compound	symmetry	theory	remark	result
Er$_{2}$GeCl$_{2}$	P$\bar{3}$m1, No. 164	r2SCAN+rVV10	-	conventional cell volume 126.6 Å³; number of formula units Z 1; volume per atom 25.32 Å³
RbNbS$_{2}$	P6$_{3}$/mmc, No. 194	r2SCAN+rVV10	-	volume of the unit cell (8 atoms) 166.8 Å³; volume per atom 20.85 Å³
Ca$_{4}$ClF$_{3}$At$_{4}$	I$\bar{4}$2m, No. 121	r2SCAN+D3(BJ)	-	volume of the conventional unit cell (Z = 2) 652.6 Å³
skutterudite RhSb$_{3}$	-	r2SCAN+D3	-	unit cell volume 794.6 Å³; number of atoms in the cell 32
GeSi$_{11}$	P3m1, No. 156	r2SCAN	-	unit-cell volume (Z = 1) 243.6 Å³; volume per atom 20.30 Å³
Mg$_{3}$As$_{2}$	Pn$\bar{3}$m, No. 224	r2SCAN+D3(BJ)	-	cell volume (10 atoms) 229.7 Å³
Ti$_{5}$MoN$_{6}$	C2/m, No. 12	r2SCAN	-	cell volume (Z = 2) 229.4 Å³
La5Ag4Cu	P4/mmm	PBEsol	-	unit cell volume (Z = 1) 257.1 Å³; volume per atom 25.71 Å³
PuRh$_{3}$	R$\bar{3}$m, No. 166	PBEsol	doubtful: a missing or small moment may come from starting with too little spin, or none	conventional cell volume (hexagonal axes, Z = 3) 182.5 Å³
AgBI4	Cc	r2SCAN	-	volume of the conventional unit cell 935.0 Å³; number of atoms in the cell 24
MgRhCuZn	Pmmm, No. 47	r2SCAN+SOC	-	unit-cell volume 54.74 Å³; number of atoms in the cell 4
Ag6CdTe4	I-42m	r2SCAN+rVV10	-	conventional cell volume (Z = 2) 532.4 Å³; volume per atom 24.20 Å³
CsPbIBr$_{2}$	P4/mmm, No. 123	r2SCAN	-	conventional cell volume (5 atoms) 225.1 Å³; volume per atom 45.02 Å³
Sn$_{5}$GeSi$_{4}$	Imm2, No. 44	HISS	-	volume of the unit cell 536.9 Å³; number of formula units Z 2
CoCu	C2/m, No. 12	PET-OMat-S (machine-learned potential)	-	unit cell volume (Z = 4) 90.84 Å³; volume per atom 11.36 Å³
C$_{7}$H$_{7}$ClO$_{4}$	P$\bar{1}$, No. 2	HSE06+D3	-	unit cell volume 390.7 Å³; number of formula units Z 2; volume per atom 10.28 Å³
DyPaNi$_{2}$B$_{8}$	Imm2, No. 44	r2SCAN	-	unit cell volume 479.5 Å³; number of formula units Z 4
chalcopyrite LiInTe$_{2}$	-	r2SCAN+rVV10	-	unit cell volume (16 atoms) 524.5 Å³
PtPdSi4	R-3m	SCAN+rVV10	-	unit cell volume (hexagonal axes, 18 atoms) 281.2 Å³
In$_{2}$AlPAs$_{2}$	Pm, No. 6	r2SCAN	-	conventional cell volume (Z = 2) 307.2 Å³
NbWSe$_{2}$Te$_{2}$	P$\bar{6}$m2, No. 187	LDA	-	unit cell volume 132.9 Å³; number of atoms in the cell 6
Rb3Mo2F9	R3m	r2SCAN+U	-	cell volume V (hexagonal axes, Z = 3) 739.6 Å³
D88 Zr$_{5}$Si$_{3}$	-	r2SCAN+rVV10	-	volume of the conventional unit cell (16 atoms) 306.6 Å³; volume per atom 19.16 Å³
LaBiS$_{3}$	Pnma, No. 62	HSE06+D3	-	volume of the unit cell 480.8 Å³; number of atoms in the cell 20; volume per atom 24.04 Å³
Rh$_{2}$Pt$_{5}$	C2/m, No. 12	PET-OMat-S (machine-learned potential)	-	cell volume 212.1 Å³; number of atoms in the cell 14
KVSi2O6	C2/c	r2SCAN+U	-	unit cell volume (40 atoms) 457.2 Å³
Zr4RuN4	I4/m	PBEsol	-	unit cell volume 224.6 Å³; number of formula units Z 2; volume per atom 12.48 Å³
Be$_{2}$ZnCdSe$_{4}$	I$\bar{4}$, No. 82	PBEsol	-	unit cell volume (16 atoms) 328.6 Å³
Sr$_{4}$SbAsBr$_{2}$	I$\bar{4}$m2, No. 119	PBEsol	-	conventional cell volume (16 atoms) 533.7 Å³
rutile TaO$_{2}$	-	r2SCAN	-	volume of the unit cell 70.57 Å³; number of formula units Z 2
Ba4Au3Ge20	Pm-3n	revTPSS	-	unit cell volume (54 atoms) 1256 Å³; volume per atom 23.26 Å³
bcc Zr	-	PET-OMat-S (machine-learned potential)	-	conventional cell volume 45.58 Å³; number of atoms in the cell 2; volume per atom 22.79 Å³